DFT results

## (11-20) Th2N2S surface (P-3m1), 8.0 Å thin film
r²SCAN results
surface energy γ: 1.30 J/m^2

## (201) IrSc3Si3 surface (Pnma)
r²SCAN results
surface energy γ: 1.68 J/m^2

## (10-10) Zr8Sc surface (P6/mmm), 22.3 Å thin film
HSE12 results
remark: doubtful: it includes the strain energy of another functional's geometry
surface energy γ: 2.17 J/m^2

## (110) GaHo3S6 surface (Cmc21), S-terminated, with Ho, S and S beneath
r²SCAN results
surface energy γ: 0.65 J/m^2

## (10-12) MoTaN2 surface (P63/mmc)
r²SCAN results
surface energy γ: 2.62 J/m^2

## (010) SnAg4Pd surface (C2/m), 4.3 Å thin film
HSE12s results
remark: doubtful: it includes the strain energy of another functional's geometry
surface energy γ: 0.77 J/m^2

## (11-20) WNb3C4 surface (R-3m), 6.3 Å thin film
PET-OMat-S (machine-learned potential) results
surface energy γ: 2.46 J/m^2

## ThNiSn (F-43m), (210) surface, no spin
r²SCAN results
surface energy γ: 1.49 J/m^2

## (100) Mn2ZnF6 surface (P42/mnm), terminated by 3 F, with ZnMn2 beneath
r2SCAN+U results
surface energy γ: 0.64 J/m^2

## (010) Sn2Ti2Cd3CaO12 surface (P1)
r²SCAN results
surface energy γ: 1.30 J/m^2

## CaSn2O4 (Imma), (011) surface, ending in half a plane of Ca over Sn
r²SCAN results
surface energy γ: 0.56 J/m^2

## (010) WYN3 surface (C2/m), 7.1 Å thin film
HSE results
surface energy γ: 1.36 J/m^2

## (110) K2Be(SeO4)2·2H2O surface (P21/c), terminated by OH (out of O3H3), with H (out of SeH), O (out of O2H), OH (out of O2H), Se (out of SeH), O2H2 (out of O3H3) and 2 O beneath
r²SCAN results
surface energy γ: 0.31 J/m^2

## (100) pyrochlore TaTlO3 surface
r²SCAN results
surface energy γ: 1.12 J/m^2

## (010) BiNi surface (Cmcm), Bi-terminated, with Ni beneath
r²SCAN results
surface energy γ: 0.40 J/m^2

## (101) AlTi5Sb2 surface (I4/mcm), 4.6 Å thin film
HISS results
remark: doubtful: it includes the strain energy of another functional's geometry
surface energy γ: 1.67 J/m^2